First-principles data

PBEsol run on niobium nitride (space group P63mc) finished: conventional cell volume = 51.18 Å³, number of atoms in the cell = 4, volume per atom = 12.79 Å³
PET-OMat-S (machine-learned potential) run on CeMn3B2 (space group P6/mmm) finished: conventional cell volume = 71.05 Å³, number of formula units Z = 1, volume per atom = 11.84 Å³
rev-vdW-DF2 run on CaAlSi (space group P4/nmm) finished: conventional cell volume = 124.8 Å³, number of atoms in the cell = 6, volume per atom = 20.79 Å³
r2SCAN+rVV10 run on MnUO4 (space group R-3m) finished: conventional cell volume (hexagonal axes) = 210.2 Å³, number of atoms in the cell = 18
PBEsol run on ScRh (space group R-3m) finished: conventional cell volume (hexagonal axes) = 97.15 Å³, number of formula units Z = 3
PET-OMat-S (machine-learned potential) run on Hf3ZrFe4Cu2 (space group P1) finished: conventional cell volume = 154.1 Å³, number of formula units Z = 1
PBE run on GePbCSn (space group P3m1) finished: conventional cell volume = 92.57 Å³, number of formula units Z = 1
r²SCAN run on NaCd2InS4 (space group I-42m) finished: conventional cell volume (Z = 2) = 415.9 Å³